{"formula": "rhombohedral intermetallic Sc4PtAg2Ga", "sg": "No. 166", "xc": "r2SCAN", "volume of the conventional unit cell (hexagonal axes, Z = 3) [Å³]": 455.6, "volume per atom [Å³]": 18.98}
{"formula": "rhombohedral H1 Mg2 N1", "sg": "No. 166", "xc": "TM", "conventional cell volume (hexagonal axes) [Å³]": 153.8, "number of formula units Z": 3}
{"formula": "Y2Pd9Zn", "sg": "P4/mmm", "xc": "r2SCAN", "cell volume (12 atoms) [Å³]": 195.8}
{"formula": "tetragonal yttrium copper antimonide (YCuSb2)", "sg": "No. 129", "xc": "r2SCAN+rVV10", "unit cell volume (Z = 2) [Å³]": 180.2}
{"formula": "monoclinic As1 O1 S2 Sc3", "sg": "No. 12", "xc": "r2SCAN", "unit cell volume [Å³]": 541.9, "number of atoms in the cell": 28}
{"formula": "triclinic Cu1 Ge1 Li1 Se3", "sg": "No. 1", "xc": "PET-OMat-S (machine-learned potential)", "unit cell volume [Å³]": 275.5, "number of formula units Z": 2, "volume per atom [Å³]": 22.96}
{"formula": "rhombohedral magnesium aluminum hafnium nitride (MgAl2HfN4)", "sg": "No. 166", "xc": "r2SCAN", "cell volume (hexagonal axes, Z = 3) [Å³]": 265.4}
{"formula": "triclinic C30H18N6O4S12", "sg": "No. 2", "xc": "r2SCAN+rVV10", "volume of the unit cell [Å³]": 854.0, "number of atoms in the cell": 70, "volume per atom [Å³]": 12.20}
{"formula": "trigonal ordered Sn0.5Si0.5O2", "sg": "No. 164", "xc": "RPBE", "unit cell volume [Å³]": 271.7, "number of atoms in the cell": 12}
{"formula": "rhombohedral As1 S1 Sn2", "sg": "No. 166", "xc": "PET-OMat-S (machine-learned potential)", "unit-cell volume (hexagonal axes) [Å³]": 292.8, "number of formula units Z": 3}
{"formula": "tetragonal Al2 Cu1 O6 Sb1", "sg": "No. 141", "xc": "r2SCAN+rVV10", "conventional cell volume [Å³]": 876.0, "number of atoms in the cell": 80}
{"formula": "monoclinic Cr1 La1 O6 Sb1", "sg": "No. 13", "xc": "r2SCAN+U", "volume of the unit cell (Z = 2) [Å³]": 240.1, "volume per atom [Å³]": 13.34}
{"formula": "cubic thallium bromide (TlBr3)", "sg": "No. 214", "xc": "r2SCAN", "conventional cell volume (32 atoms) [Å³]": 1459}
{"formula": "hexagonal rubidium cadmium antimonide (RbCdSb)", "sg": "No. 194", "xc": "r2SCAN", "conventional cell volume (Z = 2) [Å³]": 224.9, "volume per atom [Å³]": 37.49}
{"formula": "B3 BeTe", "xc": "r2SCAN", "cell volume V (8 atoms) [Å³]": 181.6}
{"formula": "1T-HfS2", "sg": "No. 164", "xc": "r2SCAN+D3(BJ)", "unit-cell volume [Å³]": 66.54, "number of formula units Z": 1, "volume per atom [Å³]": 22.18}
{"formula": "MnNb4", "sg": "C2/m", "xc": "HSE06", "volume of the unit cell [Å³]": 164.2, "number of formula units Z": 2}
{"formula": "Bi2S3", "sg": "R-3m", "xc": "PET-OMat-S+D3(BJ) (machine-learned potential)", "cell volume (hexagonal axes) [Å³]": 383.3, "number of atoms in the cell": 15, "volume per atom [Å³]": 25.56}
{"formula": "orthorhombic aluminum telluride (AlTe)", "sg": "No. 42", "xc": "r2SCAN+D3(BJ)", "unit cell volume (Z = 8) [Å³]": 506.7}
{"formula": "BaPdCl4", "sg": "Pbcn", "xc": "MACE-MPA-0 (machine-learned potential)", "unit cell volume [Å³]": 703.4, "number of atoms in the cell": 24, "volume per atom [Å³]": 29.31}
{"formula": "tetragonal zirconium phosphide (Zr3P)", "sg": "No. 86", "xc": "PBEsol", "volume of the unit cell (Z = 8) [Å³]": 609.0}
{"formula": "Mg3Zn3Ga4N8", "sg": "C2", "xc": "r2SCAN", "volume of the unit cell [Å³]": 422.7, "number of formula units Z": 2}
{"formula": "In2CaGe", "sg": "Fm-3m", "xc": "vdW-DF-C09", "unit cell volume [Å³]": 404.7, "number of atoms in the cell": 16}
{"formula": "hexagonal intermetallic LaY3", "sg": "No. 187", "xc": "PBEsol", "unit cell volume [Å³]": 128.6, "number of atoms in the cell": 4}
{"formula": "rhombohedral C4 Cs1 Sb3 Zr6", "sg": "No. 166", "xc": "r2SCAN", "volume of the conventional unit cell (hexagonal axes) [Å³]": 1824, "number of atoms in the cell": 84}
{"formula": "cubic intermetallic LaYRhAg", "sg": "No. 216", "xc": "r2SCAN", "cell volume (16 atoms) [Å³]": 375.8, "volume per atom [Å³]": 23.49}
{"formula": "hexagonal intermetallic MoCo7", "sg": "No. 187", "xc": "optB86b-vdW", "unit cell volume [Å³]": 87.24, "number of atoms in the cell": 8, "volume per atom [Å³]": 10.91}
{"formula": "trigonal As1 Cd1 F6 K1", "sg": "No. 149", "xc": "r2SCAN", "unit cell volume (9 atoms) [Å³]": 158.2}
{"formula": "LaRu2P2", "sg": "I4/mmm", "xc": "PBE", "volume of the conventional unit cell (Z = 2) [Å³]": 178.2}
{"formula": "Ca2InNbO6", "sg": "P21/c", "xc": "revPBE+D3", "cell volume V [Å³]": 251.2, "number of atoms in the cell": 20}
{"formula": "NiHgGa", "sg": "P42/mmc", "xc": "r2SCAN", "unit cell volume [Å³]": 104.4, "number of atoms in the cell": 6}
{"formula": "rhombohedral As4 Ga7 P3", "sg": "No. 160", "xc": "PBEsol", "volume of the unit cell (hexagonal axes) [Å³]": 904.4, "number of atoms in the cell": 42}